DFT results

TlHgAuTe2 (P2/c); r2SCAN+rVV10; unit cell volume 314.1 Å³; number of formula units Z 2
TaMnFeSn (F-43m); r2SCAN+rVV10; unit cell volume (Z = 4) 224.2 Å³
HfPtSi (F-43m); PBEsol; unit cell volume 221.4 Å³; number of atoms in the cell 12
Ni2Si (P4/nmm); PET-OMat-S (machine-learned potential); unit cell volume 68.97 Å³; number of formula units Z 2
Be3Hg5S7Se (P3m1); PBEsol; unit cell volume 340.8 Å³; number of atoms in the cell 16
GaAlBi2 (P3m1); r²SCAN; unit cell volume 128.7 Å³; number of formula units Z 1
Ti3GaN (P4/mbm); r²SCAN; unit cell volume (Z = 2) 136.6 Å³
Ca2AlSb (Amm2); LDA; unit cell volume (8 atoms) 214.3 Å³; volume per atom 26.79 Å³
Th2(CN2)N2 (C2/m); r2SCAN+rVV10; unit cell volume 270.1 Å³; number of formula units Z 2
V2CGe (R3m); r2SCAN+SOC; unit cell volume (hexagonal axes) 140.2 Å³; number of formula units Z 3
Mg4SiTe2 (P3m1); r2SCAN+rVV10; unit cell volume 198.9 Å³; number of formula units Z 1
BaSr3Au4Si4 (C2/m); vdW-DF2; unit cell volume 661.3 Å³; number of formula units Z 2; volume per atom 27.56 Å³
W2STe3 (P-3m1); r2SCAN+rVV10; unit cell volume 283.1 Å³; number of formula units Z 2
Ba2PoO4 (I4/mmm); r2SCAN+rVV10; unit cell volume 260.7 Å³; number of formula units Z 2
C3P4 (P-43m); r2SCAN+rVV10; unit cell volume (Z = 1) 73.50 Å³
ZnAg7 (Pmm2); PBEsol; unit cell volume (Z = 1) 130.5 Å³
calcium hydride (P4_2/mnm); TPSS; unit cell volume 93.08 Å³; number of atoms in the cell 6
Ca4NF5 (Immm); r2SCAN+rVV10; unit cell volume (20 atoms) 294.4 Å³; volume per atom 14.72 Å³
Sr2CdUO6 (P2_1/c); r2SCAN+U; unit cell volume 300.4 Å³; number of formula units Z 2
ZrV2W3Si3 (Amm2); PBEsol; unit cell volume 265.6 Å³; number of atoms in the cell 18
SrCaIrRh3 (R3m); PET-OMAD-S (machine-learned potential); unit cell volume (hexagonal axes, 18 atoms) 321.4 Å³; volume per atom 17.86 Å³
Pt4Te3Se5 (Pm); PBEsol; unit cell volume 258.8 Å³; number of atoms in the cell 12
3C-gallium(III) phosphide; r2SCAN+D4; unit cell volume 160.4 Å³; number of atoms in the cell 8
scandium tellurite (P2_1/c); r²SCAN; unit cell volume (56 atoms) 849.5 Å³